DFT results

Crystal & Symmetry & System & Functional & Remark & Result & lab value \\
\hline
AgBa$_{2}$TeO$_{6}$ & #87 & - & r²SCAN shifted to the HSE06 gap & - & index of refraction at 589 nm for light polarized perpendicular to the c-axis 2.65; index of refraction along c at a wavelength of 589 nm 2.30 & - \\
Ag$_{7}$Cr & #225 & - & DFT (r2SCAN) & - & Ag–Ag nearest-neighbor distance 2.90 Å; nearest-neighbour Cr–Ag distance 2.90 Å & - \\
Tl4Mo5O17 & P-1 & - & DFT (r2SCAN) & - & nearest-neighbour Mo–O distance 1.71 Å; nearest-neighbour Tl–O distance 2.64 Å & - \\
Ni8PdS8 & Fm-3m & - & DFT (r2SCAN) & - & Ni 3d electron count per atom (filled states) 8.7; centre of gravity of the occupied Ni 3d states with respect to the Fermi energy -2.51 eV; Pd 4d electron count per atom (filled states) 9.0; centre of gravity of the occupied Pd 4d states with respect to the Fermi energy -3.14 eV; S 3p electron count per atom (filled states) 4.6; centre of gravity of the occupied S 3p states with respect to the Fermi energy -5.29 eV & - \\
CoMn2V3(PO4)6 & P1 & - & r²SCAN+U & - & magnetic moment per atom 0.00 μB per atom & - \\
Al$_{2}$Ru & #63 & - & PBEsol+DMFT & - & largest long-lived d-shell local moment in the paramagnetic state 0.093 μ_B; largest instantaneous d-shell moment m$_{inst}$ 1.385 μ_B; m*/m$_{band}$ 1.121 & - \\
AuIn$_{3}$Sb$_{4}$ & #121 & at the lattice parameters of In$_{3}$GaSb$_{4}$ & DFT (r2SCAN) & - & lowest zone-centre optic mode frequency (negative when imaginary) 36.54 cm⁻¹ & - \\
ordered In$_{0.5}$Al$_{0.5}$P & #115 & valence-band holes & HSE06 with spin–orbit coupling & - & thermopower at 300 K for a doping level of 1e+18 cm⁻³ 473 μV/K; thermopower at 300 K for a doping level of 1e+19 cm⁻³ 285 μV/K; thermopower at 300 K for a doping level of 1e+20 cm⁻³ 129 μV/K; thermopower at 300 K for a doping level of 1e+21 cm⁻³ 50 μV/K & - \\
Al$_{2}$MgB$_{2}$ & #164 & spin-orbit: if heavy & r²SCAN with the coupling to phonons & - & linear specific heat coefficient γ$_{el}$ (r2SCAN, incl. any SOC correction) 8.23 mJ/(mol K²) & - \\
Y$_{5}$NS$_{5}$ & #12 & - & DFT (r2SCAN) & - & Y 4d electron count per atom (filled states) 1.7; centre of gravity of the occupied Y 4d states with respect to the Fermi energy -3.89 eV; N 2p electron count per atom (filled states) 4.2; centre of gravity of the occupied N 2p states with respect to the Fermi energy -3.68 eV; S 3p electron count per atom (filled states) 4.7; centre of gravity of the occupied S 3p states with respect to the Fermi energy -4.59 eV & - \\
MgPb$_{4}$S$_{3}$Se$_{2}$ & #107 & - & DFT (r2SCAN) & - & electron effective mass m* 0.28 mₑ & - \\
Ir$_{2}$Rh$_{3}$W & #59 & - & DFT (r2SCAN) & - & DOS(E$_{F}$) (with SOC) 0.93 per eV per atom; binding energy per atom relative to free atoms (SOC included) 6.21 eV per atom & - \\
FrLi2As & Pmmn & - & r²SCAN+rVV10 & - & nearest-neighbour Li–As distance 2.61 Å; nearest-neighbour Fr–Li distance 3.56 Å & - \\
CrRh3 & Pm-3m & at 600 K & DFT (r2SCAN) & - & frequency at which the normalised accumulated lattice thermal conductivity reaches 50% 124 cm⁻¹; frequency at which the normalised accumulated lattice thermal conductivity reaches 90% 182 cm⁻¹ & - \\
La$_{2}$SrO$_{2}$F$_{4}$ & #139 & - & DFT (r2SCAN) & - & lowest zone-centre optic mode frequency (negative when imaginary) 32.53 cm⁻¹ & - \\
Cr$_{5}$B$_{3}$ & #140 & - & BLYP & - & a-axis lattice constant 5.493 Å; c-axis length 10.057 Å & a = 5.46 Å (Cr5B3 type) \\
amorphous Si$_{0.59}$Al$_{0.41}$O$_{0.9}$N$_{0.6}$ & - & - & hybrid DFT (HSE06) & a learned potential made the glass & calculated energy gap including band tails 4.324 eV & - \\
Sb3O2S3 & I4/mmm & - & r²SCAN+rVV10 & - & wavelength of the dip in R(λ) 470 nm; reflectance at the dip 32 % & - \\
C$_{6}$H$_{12}$N$_{2}$O$_{8}$S$_{3}$Zn & #4 & - & r²SCAN+rVV10 & - & density of states effective mass for electrons 9.0 mₑ; CB effective density of states at 300 K 6.8e+20 cm^-3; energy of the next conduction band above the lowest one 0.00 eV; hole effective mass m$_{h}$* 5.3 mₑ; density of states effective mass of holes 7.3 mₑ; valence band effective density of states N$_{v}$ at 300 K 5e+20 cm^-3 & - \\
monoclinic LaTaO4 & P21/c & La vacancy & hybrid DFT (HSE06) & - & (3+/2+) triple donor level below the conduction band 4.11 eV & - \\
strontium molybdate(VI) (SrMoO$_{4}$) & #14 & for T = 300 K & DFT (r2SCAN) & - & cutoff frequency for 50% of the phonon heat transport in 100 nm grains 64 cm⁻¹; cutoff frequency for 90% of the phonon heat transport in 100 nm grains 331 cm⁻¹ & - \\
BaO2 & Pnma & - & DFT (r2SCAN) & - & E$_{hull}$ 23 meV per atom; cohesive energy 4.64 eV per atom; mass density 5.62 g/cm^3 & BaO2 (tetragonal, I4/mmm): density = 5.43 g/cm³ \\
AuNa$_{4}$H$_{3}$ & #69 & - & MS0 & doubtful: it includes the strain energy of another functional's geometry & E$_{form}$ -0.17 eV per atom & - \\
ZnAgAu$_{6}$Sr$_{2}$ & #12 & neutral zinc self-interstitial ($\mathrm{Zn_{i}}$), 30-atom supercell & hybrid DFT (HSE06) & - & mean density of states in a window of roughly ±0.4 eV centred on E$_{F}$ 0.290 states/eV per atom & - \\